{"formula": "Ti6Ga2C", "sg": "Fm-3m, No. 225", "xc": "DFT-r2SCAN", "average QTAIM atomic volume of Ti [Å³]": 12.5, "average QTAIM atomic volume of Ga [Å³]": 24.2, "average QTAIM atomic volume of C [Å³]": 13.2}
{"formula": "dicalcium germanide", "sg": "Fm-3m, No. 225", "case": "substitutional Mg impurity at the Ca site, in the growth that favours it most", "xc": "r2SCAN with HSE06 band edges", "defect formation energy at mid-gap [eV]": 0.49}
{"formula": "Hf3ZrS8", "sg": "R-3m, No. 166", "case": "S interstitial, in the growth that favours it most", "xc": "r2SCAN+rVV10 with HSE06 band edges", "remark": "further charges may be stable", "defect formation energy at mid-gap [eV]": 1.45}
{"formula": "V5W4Cr", "sg": "P4/mmm, No. 123", "xc": "DFT-r2SCAN", "ρ [g/cm³]": 12.3}